triclinic C<sub>26</sub>H<sub>10</sub>F<sub>8</sub> [No. 2]; r2SCAN+rVV10; energy above hull: 293 meV/atom; cohesive energy: 5.58 eV/atom; density: 1.74 g/cm³